crystal	symmetry	method	result
TiTa2Fe3	P4/mmm	PBEsol	cell volume (Z = 1) 80.38 Å³; volume per atom 13.40 Å³
Hf1 S2 Sn1 Te2	P3̄m1, no. 164	LDA	cell volume (Z = 1) 146.7 Å³